rhombohedral La3O12ScSn2Sr2 (No. 146) by PBEsol => conventional cell volume (hexagonal axes, Z = 3) 874.2 Å³
ZnWSe4 (Pnc2) by PBEsol => conventional cell volume (Z = 2) 250.8 Å³
trigonal Al2In4N5Sb (No. 156) by r2SCAN+rVV10 => unit-cell volume 194.0 Å³, number of atoms in the cell 12
tetragonal Al2Pt (No. 140) by PET-OMat-S (machine-learned potential) => unit cell volume (Z = 4) 196.7 Å³
orthorhombic BiLi3 (No. 71) by SevenNet-l3i5+D3(BJ) (machine-learned potential) => unit-cell volume 143.9 Å³, number of atoms in the cell 8
orthorhombic AgS2Sb (No. 62) by HSE06+D3(BJ) => conventional cell volume 354.5 Å³, number of atoms in the cell 16
HgBe2Te3 (Cc) by r2SCAN+rVV10 => unit cell volume (24 atoms) 620.2 Å³
HfTaAl3C4 (P-6m2) by PBEsol => volume of the conventional unit cell (Z = 2) 203.5 Å³